* cobalt digermanide (CoGe₂) (Fm3̄m), spin-orbit: if heavy: r2SCAN logarithmic mean energy of the phonons that couple in r2SCAN, with any correction for spin-orbit coupling 15.6 meV, London penetration depth without defects in r2SCAN, with any correction for spin-orbit coupling 43 nm, coherence length without defects in r2SCAN, with any correction for spin-orbit coupling 304 nm, spread of the superconducting gap over the Fermi surface in r2SCAN, with any correction for spin-orbit coupling 62 %, product of λ and the phonons' mean square energy in r2SCAN, with any correction for spin-orbit coupling 200 meV²